DFT results

optB86b-vdW run on 2H delafossite YCuO₂ finished: cell volume = 122.7 Å³, number of formula units Z = 2
PBEsol run on Mg2LaZn4 [I4/mmm] finished: cell volume = 264.2 Å³, number of atoms in the cell = 14